DFT results

VASP (PBEsol) gives CdTe, doped with 10^16.55 cm⁻³ P, grown at 450 °C with anion share 1 a log10 of the holes per cm³ of 16.60, an acceptor level of 0.0498 eV, a log10 of the solubility per cm³ of 14.88 and a supersaturation of 0.240 eV.
VASP (PBEsol) predicts that GaAs grown in a hydrogen ambient (10^−2 bar, 1000 °C, anion share 0.55) with Zn at a doping level of 10^20.2 cm⁻³ and given a post-growth anneal at 500 °C has a log10 of the holes per cm³ of 20.20, an acceptor level of 0.0212 eV, a log10 of the compensating charge per cm³ of 15.98 and a supersaturation of -0.438 eV.
VASP (PBEsol with hybrid band edges) predicts that GaSb, doped with 10^18.3 cm⁻³ Be, grown at 400 °C with anion share 1 and 10^−1 bar of hydrogen, annealed at 400 °C has a log10 of the holes per cm³ of 18.30, an acceptor level of 0.0101 eV, a log10 of the compensating charge per cm³ of 13.25 and a supersaturation of -0.394 eV.
Our DFT code (r²SCAN) gives WS₂:Nb ([Nb] = 10^20.52 cm⁻³, growth temperature 1100 °C, anion share 0.78) a log10 of the holes per cm³ of 20.52 and a supersaturation of -0.254 eV.